First-principles data

## B3N2P (I-4m2)
DFT-PBE results
shear modulus (Hill average): 249.0 GPa
Young's modulus (Hill average): 568.0 GPa
elastic constant C11: 591.8 GPa
elastic constant C12: 50.32 GPa
elastic constant C13: 132.4 GPa

## BAlN2 (R-3m)
DFT-PBEsol results
density: 4.029 g/cm³
mean distance to the nearest neighbour: 1.861 Å
lattice constant a: 2.676 Å
lattice constant c: 13.12 Å
mean distance from the B site to its 6 nearest neighbours: 1.826 Å